Calculated properties

- Ti₆GaC₄ [Cmcm, #63]: r2SCAN shear modulus 142 GPa, Young's modulus of elasticity 344 GPa
- Tl₃CdNi₄O₁₄ [R3̄m, #166], double counting: following, bands: r2scan, kelvin: 600: r²SCAN+DMFT at 600 K, paramagnetic paramagnetic DMFT band gap 0.0 eV, DMFT mass enhancement 1.03, linear specific-heat coefficient γ (DMFT, per f.u.) 43.4 mJ/(mol K²), largest persistent on-site moment along one axis in the paramagnetic DMFT solution 0.05 Bohr magnetons, maximum instantaneous local moment along a single axis (DMFT) 1.20 Bohr magnetons
- silicon(IV) selenide [P3̄m1, #164], under biaxial strain of +2.25% in the (0001) plane: rVV10 (remark: doubtful: the gap is so narrow that the bands may be inverted) mh* (harmonic average over directions) 0.614 m_0
- ErW(CN)₈·4H₂O [P4/nmm, #129]: r²SCAN+rVV10 shifted to the HSE06 gap (remark: 4f levels left out) calculated blueshift of the absorption onset from the bandgap 0.01 eV, direct optical absorption onset E_onset at 10 μm⁻¹ 2.02 eV, limiting efficiency of a 0.5-micrometre-thick solar cell based on the direct absorption spectrum 4.4 %
- CsKZnCl₄ [P2₁/m, #11]: r²SCAN+rVV10 average volume of cesium atoms by Bader partitioning 37.9 Å³, average volume of potassium atoms by Bader partitioning 21.1 Å³, average volume of zinc atoms by Bader partitioning 12.0 Å³, average volume of chlorine atoms by Bader partitioning 33.5 Å³
- dicobalt chloride trihydroxide [C2/m, #12]: r²SCAN+U θCW -4.1 K
- LaCuAgSn₂ [I4̄m2, #119]: r2SCAN CIELAB lightness L* 77, CIE a* 0.00, CIE b* 0.00, CIELAB chroma C* 0.00
- non-crystalline Al₀.₃₈La₀.₃₂Hf₀.₃O₁.₆₅: r²SCAN+rVV10 (remark: a learned potential made the glass) specific heat capacity in the harmonic approximation at 100 K 0.153 J/g·K, specific heat capacity in the harmonic approximation at 150 K 0.228 J/g·K, specific heat capacity in the harmonic approximation at 200 K 0.287 J/g·K, specific heat capacity in the harmonic approximation at 250 K 0.332 J/g·K, specific heat capacity in the harmonic approximation at room temperature 0.366 J/g·K, specific heat capacity in the harmonic approximation at 400 K 0.409 J/g·K